1. Zr₂CN [P3m1]: HSE06 hybrid DFT unit-cell volume 148.8 Å³, number of atoms in the cell 12
2. GaRuO₄ [I4₁md]: r2SCAN meta-GGA unit-cell volume 247.4 Å³, number of formula units Z 4
3. AgAuSn [I4/mmm]: DFT (PBEsol) unit-cell volume 236.3 Å³, number of formula units Z 4
4. Fe₅Ge [P3̄m1]: DFT (PBEsol) unit-cell volume 66.74 Å³, number of atoms in the cell 6, volume per atom 11.12 Å³